DFT results

Ga9Ge2Hf3 (No. 123) by GGA-PBE -> unit cell volume (Z = 1) 251.0 Å³
Sr2MgP2 (Cmc21) by r²SCAN -> unit cell volume (20 atoms) 539.1 Å³, volume per atom 26.96 Å³
trirutile magnesium antimonate by r²SCAN -> cell volume (18 atoms) 201.8 Å³
HfO5Sc2 (No. 36) by MACE-MPA-0 (machine-learned potential) -> cell volume 439.0 Å³, number of formula units Z 4
Au2S3 (Fdd2) by GGA-PBEsol -> unit cell volume (40 atoms) 805.4 Å³
Sc2AlGeC (P4/mmm) by r²SCAN -> unit-cell volume (Z = 1) 79.75 Å³
PtSi2Ti (No. 31) by GGA-PBE -> cell volume 116.9 Å³, number of formula units Z 2
C3SiSn (No. 160) by r²SCAN+rVV10 -> volume of the conventional unit cell (hexagonal axes, Z = 6) 358.0 Å³
GdInPd4 (No. 216) by GGA-PBEsol -> cell volume V (24 atoms) 422.9 Å³
O10SbTaV2 (No. 6) by GGA-PBE -> unit-cell volume 185.8 Å³, number of atoms in the cell 14
cesium magnesium bromide (No. 194) by r²SCAN -> cell volume 331.6 Å³, number of atoms in the cell 10
Rb4KNaAs2 (P-6m2) by HSE -> unit cell volume (8 atoms) 310.0 Å³
layered perovskite MoO4Sr2 (No. 139) by r²SCAN -> unit cell volume 198.4 Å³, number of atoms in the cell 14
CdSe3TeZn3 (No. 44) by PET-OMat-S (machine-learned potential) -> volume of the unit cell (32 atoms) 851.7 Å³
cesium tetrafluoroargentate(III) (No. 36) by r²SCAN -> volume of the conventional unit cell (24 atoms) 513.6 Å³
CdSiN2 (P-6m2) by PBE+D3(BJ) -> unit cell volume 57.16 Å³, number of atoms in the cell 4
AuLaPdSn2 (No. 11) by r²SCAN -> cell volume V (Z = 2) 237.4 Å³
Bi2FeNiO6 (R3) by PBE+U -> unit cell volume (hexagonal axes) 383.7 Å³, number of atoms in the cell 30
Ag2H5Na3 (No. 12) by GGA-PBEsol (remark: doubtful: two programs disagree under PBEsol) -> cell volume (Z = 2) 333.7 Å³, volume per atom 16.69 Å³
Zn2TeSe (P-6m2) by GGA-PBEsol -> volume of the conventional unit cell 345.3 Å³, number of formula units Z 3
InK2Li3Te4 (No. 134) by HSEsol -> unit cell volume 600.2 Å³, number of atoms in the cell 20
CdZnS2 (P-4m2) by Stillinger-Weber (force field) -> volume of the unit cell 88.62 Å³, number of formula units Z 1
CdCl2-type cobalt chloride (No. 166) by rev-vdW-DF2 -> volume of the unit cell (hexagonal axes) 179.5 Å³, number of formula units Z 3, volume per atom 19.94 Å³
Ge4La2NbPt3 (No. 115) by r²SCAN -> volume of the unit cell 198.8 Å³, number of formula units Z 1
Ni9PdPt2 (No. 123) by EAM (force field) -> unit cell volume 139.5 Å³, number of formula units Z 1
HfZr2 (Cmcm) by r²SCAN -> cell volume V (Z = 4) 277.4 Å³, volume per atom 23.12 Å³
Hf3ScTi2 (No. 189) by rMS-RPBEl -> cell volume (6 atoms) 125.5 Å³, volume per atom 20.92 Å³
AgMg2Pd (No. 225) by LDA -> unit-cell volume (16 atoms) 254.1 Å³
F5ILiOs (No. 2) by r²SCAN -> volume of the unit cell 294.9 Å³, number of atoms in the cell 16
barium metaniobate (No. 123) by TM -> unit cell volume 128.2 Å³, number of atoms in the cell 9
iodyl fluoride (No. 5) by r²SCAN -> volume of the conventional unit cell 263.2 Å³, number of formula units Z 4
AsGa4N2P (No. 38) by GGA-PBEsol -> unit cell volume 254.1 Å³, number of formula units Z 2